Computed values

Be2BAsSeS (P3m1, No. 156) by DD-RSH-CAM with spin-orbit coupling → calculated band gap 2.75 eV
Sr6CdHf(BO3)6 (R-3) by HSE → calculated band gap 6.01 eV
Cs2GaTiS4 (Fddd) by r2SCAN+rVV10 → calculated band gap 0.69 eV
RbMgCuTe2 (I-4m2, No. 119), +2% strain applied along the [110] axis by HSE → calculated band gap 2.58 eV
C12H16NiO2Se8 (P-1, No. 2), in the C12H16NiO2S8 lattice by HISS → calculated band gap 0.76 eV
1T-hafnium ditelluride (P-3m1, No. 164), -0.8% strain applied along the [11-20] axis by HSE06+D3(BJ) → calculated band gap 0.00 eV
CsSbPoO6 (Imma, No. 74) by HSE → calculated band gap 1.16 eV
Sc2ZrS4 (Cmmm) by HSE → calculated band gap 0.00 eV